Calculations on hexagonal CoLa₂Ge₃ (P6/mmm) with PBE yield a magnetic moment per formula unit of 0.00 μB.
With r²SCAN+rVV10, we obtain for Nb4N5 (I4/m) a magnetic moment per formula unit of 0.00 μB.
Calculations on Tl2MgSnTe4 (I-42m) with r²SCAN+rVV10 yield a magnetic moment per formula unit of 0.00 μB.
With HSE06+D3, we obtain for monoclinic AlCdCuTe₃ (Cm) a magnetic moment per formula unit of 0.00 μB.
Calculations on rhombohedral cadmium monouranate with r2SCAN yield a magnetic moment per formula unit of 0.00 μB.
Calculations on monoclinic WZnLuNaO₆ (P2₁) with r²SCANh yield a magnetic moment per formula unit of 0.00 μB.
Calculations on TlFeSe2 (C2/m) with r2SCAN yield a magnetic moment per formula unit of 0.00 μB.
Calculations on RbBO2 (R-3c) with r²SCAN+rVV10 yield a magnetic moment per formula unit of 0.00 μB.
With r2SCAN, we obtain for rhombohedral Ir₈Na₉O₂₄ (R3̄) (remark: the magnetic order is undecided) a magnetic moment per formula unit of 0.00 μB.
Calculations on monoclinic Zr₅CaC₃ (P2₁/m) with r2SCAN (remark: the magnetic order is undecided) yield a magnetic moment per formula unit of 0.1 μB.
Calculations on triclinic Cu₂NiMn₃P₆O₂₄ (P1) with r²SCAN+U yield a magnetic moment per formula unit of 0.00 μB.
With r²SCAN+U, we obtain for 4H-Mn₂SrBaO₆ a magnetic moment per formula unit of 0.00 μB.
With r2SCAN, we obtain for monoclinic AlGa₂InO₆ (Cm) a magnetic moment per formula unit of 0.00 μB.
With r2SCAN, we obtain for tetragonal Zn₂BPN₄ (I4̄) a magnetic moment per formula unit of 0.00 μB.
With PBE+U, we obtain for trigonal CoMgO₂ (P3m1) (remark: not the ground state) a magnetic moment per formula unit of 3.0 μB.
Calculations on tetragonal Cu₅AgTa₂Ti₂ (P4mm) with BLYP yield a magnetic moment per formula unit of 0.00 μB.
Calculations on cubic FeMgCaH₆ (F4̄3m) with PBE yield a magnetic moment per formula unit of 0.00 μB.
Calculations on orthorhombic AlZnIr (Fdd2) with r2SCAN yield a magnetic moment per formula unit of 0.00 μB.
With r2SCAN, we obtain for orthorhombic Zr₂PbCaO₆ (Pmc2₁) a magnetic moment per formula unit of 0.00 μB.
Calculations on monoclinic Pd₅Tb₂Ge₂ (C2/m) with r2SCAN (remark: 4f moments left out) yield a magnetic moment per formula unit of 0.00 μB.
Calculations on monoclinic lithium trititanate (Li₂Ti₃O₇) (P2₁/m) with HSE06 yield a magnetic moment per formula unit of 0.00 μB.
With r2SCAN, we obtain for trigonal PbCuF₆ (P3̄) (remark: doubtful; another spin order may be lower) a magnetic moment per formula unit of 1.15 μB.
Calculations on trigonal Zr₆N₇Te₂ (P3̄m1) with r2SCAN yield a magnetic moment per formula unit of 0.00 μB.
With r²SCAN+rVV10, we obtain for monoclinic Sb₄Te₅Se (P2/m) a magnetic moment per formula unit of 0.00 μB.